DFT results

DFT-LDA gives an ultrathin sheet of TiS2 (space group P6_3/mmc) (1 layer) a cleavage energy of 0.27 J/m².

DFT (PBE) gives an ultrathin sheet of GeBi2Te4 (space group R3m) (1 layer) (remark: doubtful: it includes the strain energy of another functional's geometry) a cleavage energy of 0.05 J/m².

PBE+D3(BJ) gives a sheet of LaYC2I2 (space group Cm) (1 layer) a cleavage energy of 0.26 J/m².

DFT-LDA predicts that an ultrathin sheet of 2H-SnS2 (3 layers) has a cleavage energy of 0.17 J/m².

PBE+D3(BJ) gives a sheet of 3R-ZrCl2 (space group R3m) (5 layers) a cleavage energy of 0.33 J/m².

PBE+D3 gives an ultrathin sheet of Sb2Te3 (space group R-3m) (2 layers) a cleavage energy of 0.37 J/m².

PBE+D3(BJ) predicts that an ultrathin sheet of WMoS2Se2 (space group Pm) (1 layer) has a cleavage energy of 0.58 J/m².

PBE+D3(BJ) predicts that a sheet of In2SeS (space group R3m) (2 layers) has a cleavage energy of 0.31 J/m².

PET-OMat-S+D3(BJ) (machine-learned potential) predicts that an ultrathin sheet of Bi4Sb2Te9 (space group C2/m) (2 layers) has a cleavage energy of 0.40 J/m².

PBE+D3(BJ) predicts that an ultrathin sheet of Bi2Te3 (space group R-3m) (2 layers) has a cleavage energy of 0.45 J/m².

DFT-LDA predicts that an ultrathin sheet of PbTl2GeTe2 (space group R3m) (1 layer) has a cleavage energy of 0.23 J/m².

DFT-LDA gives an ultrathin sheet of C (space group R-3m) (2 layers) a cleavage energy of 0.19 J/m².